Formula; Space group; Functional; Vibrational entropy at 50 K [J/(mol K)]; Vibrational entropy at 100 K [J/(mol K)]; Vibrational entropy at 200 K [J/(mol K)]; Vibrational entropy at 298 K [J/(mol K)]; Vibrational entropy at 600 K [J/(mol K)]; Vibrational entropy at 1000 K [J/(mol K)]
AgInW2O8; C2/c; r2SCAN meta-GGA; 24; 76; 176; 258; 436; 580